- marcasite-type RuAs2: DFT (r2SCAN) phonon free energy at 50 K 39 meV atom⁻¹, phonon free energy at 100 K 37 meV atom⁻¹, phonon free energy at 200 K 24 meV atom⁻¹, phonon free energy at 298 K 0.0 meV atom⁻¹, phonon free energy at 600 K -113 meV atom⁻¹, phonon free energy at 1000 K -323 meV atom⁻¹
- AgNi2VS4 in P-42m: DFT (r2SCAN) phonon free energy at 50 K 40 meV atom⁻¹, phonon free energy at 100 K 36 meV atom⁻¹, phonon free energy at 200 K 19 meV atom⁻¹, phonon free energy at 298 K -8 meV atom⁻¹, phonon free energy at 600 K -133 meV atom⁻¹, phonon free energy at 1000 K -356 meV atom⁻¹
- ordered Hf0.25Zr0.75O2 in No. 121: DFT (r2SCAN) phonon free energy at 50 K 68 meV atom⁻¹, phonon free energy at 100 K 66 meV atom⁻¹, phonon free energy at 200 K 57 meV atom⁻¹, phonon free energy at 298 K 41 meV atom⁻¹, phonon free energy at 600 K -44 meV atom⁻¹, phonon free energy at 1000 K -212 meV atom⁻¹
- Cr3(PO4)2 in No. 14: r²SCAN+U phonon free energy at 50 K 87 meV atom⁻¹, phonon free energy at 100 K 86 meV atom⁻¹, phonon free energy at 200 K 79 meV atom⁻¹, phonon free energy at 298 K 65 meV atom⁻¹, phonon free energy at 600 K -10 meV atom⁻¹, phonon free energy at 1000 K -160 meV atom⁻¹
- Mn4SiO7 in No. 173: r²SCAN+U phonon free energy at 50 K 71 meV atom⁻¹, phonon free energy at 100 K 70 meV atom⁻¹, phonon free energy at 200 K 62 meV atom⁻¹, phonon free energy at 298 K 47 meV atom⁻¹, phonon free energy at 600 K -35 meV atom⁻¹, phonon free energy at 1000 K -198 meV atom⁻¹
- SrH4P2O6 in No. 2: r²SCAN+rVV10 phonon free energy at 50 K 147 meV atom⁻¹, phonon free energy at 100 K 145 meV atom⁻¹, phonon free energy at 200 K 137 meV atom⁻¹, phonon free energy at 298 K 124 meV atom⁻¹, phonon free energy at 600 K 58 meV atom⁻¹, phonon free energy at 1000 K -74 meV atom⁻¹
- Cs2SnSe3 in C2/m: r²SCAN+rVV10 phonon free energy at 50 K 16 meV atom⁻¹, phonon free energy at 100 K 6 meV atom⁻¹, phonon free energy at 200 K -29 meV atom⁻¹, phonon free energy at 298 K -76 meV atom⁻¹, phonon free energy at 600 K -263 meV atom⁻¹, phonon free energy at 1000 K -571 meV atom⁻¹
- AgCuVO4 in No. 62: DFT (r2SCAN) phonon free energy at 50 K 61 meV atom⁻¹, phonon free energy at 100 K 59 meV atom⁻¹, phonon free energy at 200 K 46 meV atom⁻¹, phonon free energy at 298 K 25 meV atom⁻¹, phonon free energy at 600 K -76 meV atom⁻¹, phonon free energy at 1000 K -266 meV atom⁻¹
- Pd2ZrO6 in No. 162: DFT (r2SCAN) phonon free energy at 50 K 73 meV atom⁻¹, phonon free energy at 100 K 72 meV atom⁻¹, phonon free energy at 200 K 65 meV atom⁻¹, phonon free energy at 298 K 52 meV atom⁻¹, phonon free energy at 600 K -24 meV atom⁻¹, phonon free energy at 1000 K -180 meV atom⁻¹
- GeNb3S6 in No. 193: DFT (r2SCAN) phonon free energy at 50 K 45 meV atom⁻¹, phonon free energy at 100 K 43 meV atom⁻¹, phonon free energy at 200 K 30 meV atom⁻¹, phonon free energy at 298 K 7 meV atom⁻¹, phonon free energy at 600 K -101 meV atom⁻¹, phonon free energy at 1000 K -304 meV atom⁻¹
- Rb2PdF4 in P4/mmm: DFT (r2SCAN) phonon free energy at 50 K 37 meV atom⁻¹, phonon free energy at 100 K 32 meV atom⁻¹, phonon free energy at 200 K 11 meV atom⁻¹, phonon free energy at 298 K -20 meV atom⁻¹, phonon free energy at 600 K -156 meV atom⁻¹, phonon free energy at 1000 K -394 meV atom⁻¹
- CuBe2GaSe4 in No. 121: DFT (r2SCAN) phonon free energy at 50 K 43 meV atom⁻¹, phonon free energy at 100 K 40 meV atom⁻¹, phonon free energy at 200 K 24 meV atom⁻¹, phonon free energy at 298 K -1 meV atom⁻¹, phonon free energy at 600 K -118 meV atom⁻¹, phonon free energy at 1000 K -331 meV atom⁻¹